First-principles data

| Crystal | Symmetry | Theory | Result |
|---|---|---|---|
| InNb3 | Pm-3n | r2SCAN | unscreened Drude plasma energy 4.07 eV; energy of the lowest plasmon mode 19.58 eV; plasmonic quality factor −ε_1/ε_2 at 633 nm 0.22; opaque-surface solar absorptance α_sol 37 %; luminous transmittance T_lum for a 10 nm thin film 19 %; interband ε_2 averaged over 800–2500 nm 42 |
| ZnAg2Mg6 | P-3m1 | r2SCAN | unscreened Drude plasma energy 6.86 eV; minimum Drude plasma frequency over polarization directions 6.43 eV; energy of the lowest plasmon mode 11.18 eV; plasmonic quality factor −ε_1/ε_2 at 633 nm 1.4; opaque-surface solar absorptance α_sol 19 %; luminous transmittance T_lum for a 10 nm thin film 18 % |
| In2AuTe | R-3m | r2SCAN+rVV10 | unscreened Drude plasma energy 6.21 eV; minimum Drude plasma frequency over polarization directions 5.98 eV; energy of the lowest plasmon mode 12.08 eV; plasmonic quality factor −ε_1/ε_2 at 633 nm 0.63; opaque-surface solar absorptance α_sol 29 %; luminous transmittance T_lum for a 10 nm thin film 21 % |
| Ga2Au3Ag | C2/c | r2SCAN | unscreened Drude plasma energy 5.83 eV; minimum Drude plasma frequency over polarization directions 4.84 eV; plasmonic quality factor −ε_1/ε_2 at 633 nm 0.74; opaque-surface solar absorptance α_sol 26 %; luminous transmittance T_lum for a 10 nm thin film 19 %; spectral extent of optical hyperbolicity 0.00 eV |